Calculations on Pbcm CaNb2O4(100) on P4mm BaTiO3(100) with r2SCAN+rVV10 yield a minimum interfacial distance of 2.13 Å.